Simulation summary

PtRhB₂ [I-4m2], at 1.5 GPa
functional: HSE
electronic DOS in a window of about ±0.2 eV centered on the Fermi energy: 0.324 states/eV per atom
mean carrier speed at the Fermi energy: 6.781 10⁵ m/s

Sr₆V₉O₂S₂₂ [P-1]
functional: r²SCAN
E_hull: 0.0 meV/atom
cohesive energy: 4.80 eV/atom
theoretical density: 3.55 g cm⁻³